Simulation summary

| Formula | Space group | System | Method | Remark | Result |
|---|---|---|---|---|---|
| orthorhombic Na₂Mg₂NiH₆ | Pnma | missing H atom, site 8d at 0.22 0.48 0.87 | DD-RSH-CAM | - | transition level above valence band (+1/0) 1.10 eV; transition level below conduction band (+1/0) 2.24 eV; transition level above valence band (0/-1) 2.27 eV; transition level below conduction band (0/-1) 1.08 eV |
| orthorhombic Cu₂HgSiSe₂S₂ | Fmm2 | substitutional Li on the Hg site | hybrid DFT (HSE06) | - | transition level above valence band (0/-1) 0.04 eV; transition level below conduction band (0/-1) 1.28 eV |
| aragonite calcium carbonate | - | substitutional Pr on the Ca site | hybrid DFT (HSE06) | 4f levels left out | transition level above valence band (+1/-1) 4.33 eV; transition level below conduction band (+1/-1) 1.89 eV |
| AgCu2NbSe4 | P-42m | Nb on Cu's site | r2SCAN+rVV10 with HSE06 band edges | - | transition level above valence band (+2/+1) 0.02 eV; transition level below conduction band (+2/+1) 2.00 eV; transition level above valence band (+1/0) 0.90 eV; transition level below conduction band (+1/0) 1.12 eV; transition level above valence band (0/-1) 1.74 eV; transition level below conduction band (0/-1) 0.28 eV |
| InAl3P4 | P-43m | Al vacancy | r2SCAN with HSE06 band edges | - | transition level above valence band (-2/-3) 1.70 eV; transition level below conduction band (-2/-3) 0.71 eV |
| hexagonal lanthanum oxide | P3̄m1 | substitutional Si on the La site adjacent to a native O interstitial | DFT (r2SCAN) | - | transition level above valence band (+3/+2) -0.11 eV; transition level above valence band (+2/+1) 0.40 eV; transition level above valence band (+1/-1) 0.85 eV |
| HfZrO₄ (HZO) | Pc | native O interstitial adjacent to a native O interstitial, an ordered alloy | DFT (r2SCAN) | - | transition level above valence band (+2/0) 0.23 eV |
| alpha-quartz silica | - | substitutional As on the O site | hybrid DFT (HSE06) | further charges may be stable | transition level above valence band (0/-1) 5.13 eV; transition level below conduction band (0/-1) 2.68 eV |